DFT results

| formula | space group | theory | result |
|---|---|---|---|
| Fr2AsBr5 | I4mm | r²SCAN+rVV10 | effective mass of electrons in the (001) plane 0.83 m_e; electron m* (∥ c) 1.2 m_e |
| Cu10Mn2Fe3Sn5S20 | I222 | r²SCAN | electron m* (∥ a) 1.3 m_e; electron m* (∥ c) 3.6 m_e; b-axis electron effective mass 14 m_e |
| C2H6NiO6 | P2_1/c | r²SCAN+U+rVV10 | m_e* (19° from [10−1]) 35 m_e; b-axis electron effective mass 39 m_e |
| Li2CaNpSe4 | P2/m | r²SCAN | b-axis electron effective mass 4.0 m_e; m_e* (7° from [10−1]) 17 m_e |
| yttrium magnesium iron oxide (YMgFe2O6) | P1 | r²SCAN+U | effective mass of electrons at an angle of 4° to the crystallographic c axis 0.74 m_e; m_e* (6° from [110]) 1.3 m_e; m_e* (8° from [1−10]) 3.2 m_e |
| francium thallium chloride (FrTlCl3) | R-3 | r²SCAN+rVV10 | effective mass of electrons in the (001) plane 0.30 m_e; electron m* (∥ c) 0.41 m_e |
| calcium silver magnesium fluoride (CaAg2MgF6) | P2_1/c | r²SCAN | conduction-band effective mass at 5° from the a axis 0.51 m_e; b-axis electron effective mass 0.53 m_e; electron effective mass m_e* at 5° from the (001) normal 0.54 m_e |
| La2ZnMoO6 | P-1 | r²SCAN+U | m_e* at 23° from the (010) plane normal 5.8 m_e; m_e* (18° from [1−1−1]) 15 m_e; conduction-band effective mass at 18° from the a axis 35 m_e |